* La3Co2Ga3 in C2/m: r²SCAN states at the Fermi level per eV per atom of its element (La 5d) 0.41, states at the Fermi level per eV per atom of its element (La 4f) 0.071, states at the Fermi level per eV per atom of its element (Co 3d) 0.58, states at the Fermi level per eV per atom of its element (Ga 4s) 0.024, states at the Fermi level per eV per atom of its element (Ga 4p) 0.36
* La3MnPd12 in P4/mmm: r²SCAN bulk modulus 125 GPa
* TaNb2Sn in P42/mmc: r²SCAN resistivity rise at 300 K 0.35 % per K, resistivity at 77 K 24 μΩ cm, resistivity of 8nm wire along best of three axes at 300 K 130 μΩ cm, current weighted mean free path at 300 K 1.1 nm, Drude lifetime at 300 K 2.9 fs, electronic thermal conductivity by Wiedemann Franz at 300 K 5.7 W/(m K)
* YScHf2As4 in P2/m: r²SCAN permittivity at 633 nm (ε1) 6.2, permittivity at 633 nm (ε2) 8.3
* TiRhIrCu in Pmmm: r²SCAN plasma frequency 4.27 eV, rms Fermi velocity 3.44 ×10⁵ m/s, resistivity times mean free path 10.5 ×10⁻¹⁶ Ω m², lowest plasma frequency 3.24 eV, highest plasma frequency 4.90 eV, resistivity times mean free path along best axis 7.85 ×10⁻¹⁶ Ω m²
* Al(SeH)Se in Pma2: r²SCAN + spin-orbit coupling valence spin splitting 28 meV, valence spin splitting coefficient α 0.33 eV Å, conduction spin splitting 16 meV
* MgScSbO5 in C2/c: r²SCAN+rVV10 volume 11.4 Å³/atom
* Ca4Pt2Zn3 in C2/m: r²SCAN elastic constant (C11) 70.8 GPa, elastic constant (C12) 38.8 GPa, elastic constant (C13) 26.6 GPa, elastic constant (C22) 88.4 GPa, elastic constant (C23) 35.2 GPa, elastic constant (C33) 64.1 GPa